First-principles data

orthorhombic TiNiIrPt (Pmmm, orthorhombic); DFT (r2SCAN); ΔE<sub>f</sub>: -0.76 eV/atom
orthorhombic Y<sub>2</sub>Rh<sub>2</sub>PbSi (Imma, orthorhombic); hybrid DFT (HSE06); ΔE<sub>f</sub>: -0.93 eV/atom
monoclinic Y<sub>2</sub>TaNbN<sub>4</sub>O<sub>2</sub> (Pm, monoclinic); DFT (r2SCAN); ΔE<sub>f</sub>: -2.16 eV/atom
ZrV2N (P4/nmm); rSCAN (remark: doubtful: it includes the strain energy of another functional's geometry); ΔE<sub>f</sub>: -0.98 eV/atom
tetragonal TaNb<sub>14</sub>Fe (P4/mmm, tetragonal); DFT (r2SCAN); ΔE<sub>f</sub>: 0.02 eV/atom
monoclinic La<sub>3</sub>Cu<sub>4</sub>In<sub>2</sub> (C2/m, monoclinic); DFT (r2SCAN); ΔE<sub>f</sub>: -0.33 eV/atom
tetragonal W<sub>5</sub>TiNi<sub>2</sub> (P-4m2, tetragonal); DFT (r2SCAN); ΔE<sub>f</sub>: 0.10 eV/atom
tetragonal CaRuSn (P4/nmm, tetragonal); DFT (r2SCAN); ΔE<sub>f</sub>: -0.45 eV/atom
monoclinic Zr<sub>18</sub>Mo<sub>8</sub>B<sub>3</sub> (C2/m, monoclinic); DFT (PBEsol); ΔE<sub>f</sub>: -0.15 eV/atom
Nb2O2IBr3 (P1); hybrid DFT (HSE06) (remark: doubtful: it includes the strain energy of another functional's geometry); ΔE<sub>f</sub>: -1.67 eV/atom
rhombohedral YScZn<sub>17</sub> (R3m, rhombohedral); DFT (r2SCAN); ΔE<sub>f</sub>: -0.25 eV/atom
LaAuAl5 (P4/mmm); DFT (LDA); ΔE<sub>f</sub>: -0.36 eV/atom
orthorhombic PtAlO<sub>4</sub> (Cmmm, orthorhombic); MS0; ΔE<sub>f</sub>: -1.65 eV/atom
tetragonal Zr<sub>2</sub>Ni<sub>2</sub>Ag (P4/mbm, tetragonal); DFT (r2SCAN); ΔE<sub>f</sub>: -0.36 eV/atom
rhombohedral aluminium monosulfide (AlS) (R3m, rhombohedral); rev-vdW-DF2; ΔE<sub>f</sub>: -0.96 eV/atom
trigonal InGa<sub>4</sub>AlSb<sub>6</sub> (P3m1, trigonal); r2SCAN+D3(BJ)+SOC; ΔE<sub>f</sub>: -0.20 eV/atom